DFT results

According to DFT-r2SCAN, B4Cr3Ta2 (P2_1/c) has a reflectance (450 nm) of 48 %, a reflectance (550 nm) of 50 %, a reflectance (633 nm) of 53 % and a reflectance (650 nm) of 54 %. According to MACE-MPA-0 (machine-learned potential), Al3CuPt2 (P-3m1) has a lowest optical phonon at the zone centre (negative if imaginary) of 48.05 cm⁻¹. According to r2SCAN+rVV10, nickel at the gold position (Ni_Au) in Au2Nb (P6/mmm) (1 in 18) has a substitution energy of -0.16 eV. At the r2SCAN+rVV10 level, Pb2OClF(010) covered by ZrSi(010) shows a shortest distance across of 2.40 Å and an interface dipole of 0.28 eV. According to DFT-r2SCAN, Pd3Th (P6_3/mmc) has a density of 12.34 g/cm³, an energy above competing phases of 9 meV/atom, a cohesive energy of 5.50 eV/atom and a states at Fermi level of 0.30 per eV per atom. According to r2SCAN+U, FeMgO7P2 (P-1) (at 600 K) has a lattice thermal conductivity within one 100 nm grain (a) of 2.9 W/(m K), a lattice thermal conductivity within one 100 nm grain (b) of 2.1 W/(m K) and a lattice thermal conductivity within one 100 nm grain (c) of 2.4 W/(m K). At the DFT-HSE06 level, SrGeO3 (P212121) shows an electronic permittivity of 2.93, a refractive index of 1.71, a birefringence of 0.012, a reflectance below the gap of 0.069 and an electronic polarisability of 7.01 Å³ per formula unit. At the r2SCAN+rVV10 level, the (010) surface plane of Al4Ba7Sb9 (Pmmn) (top layer Ba, then Sb and Ba2AlSb2) shows a tensile surface stress averaged over directions of 0.6 N/m.